{"formula": "Hg₄ZnSe₅", "sg": "R3m, no. 160", "xc": "r2SCAN meta-GGA", "total spin moment [μB/formula unit]": 0.00}
{"formula": "H2InFeO4", "sg": "Pm", "xc": "PBE+U", "magnetic moment [μB/formula unit]": 0.00}
{"formula": "Hf2NiAg3", "sg": "P4mm", "xc": "AM05", "total spin moment per formula unit [μB]": 0.01}
{"formula": "Sr5P2O2", "sg": "P42/mbc", "xc": "r2SCAN meta-GGA", "magnetic moment [μB/formula unit]": 0.00}
{"formula": "YGaTeO₆", "sg": "P-31c, no. 163", "xc": "r2SCAN meta-GGA", "net moment [μB/formula unit]": 0.00}
{"formula": "Nb2VS9", "sg": "P21/m", "xc": "r²SCAN+D4", "remark": "the magnetic order is undecided", "net moment m per formula unit [μB]": 1.00}
{"formula": "Cs₂UI₂Br₄", "sg": "I4/mmm, no. 139", "xc": "HSE06 hybrid DFT", "net moment m per formula unit [μB]": 2.00}
{"formula": "CsMgPuTe3", "sg": "Cmcm", "xc": "r²SCAN+rVV10", "total magnetic moment [μB per formula unit]": 5.00}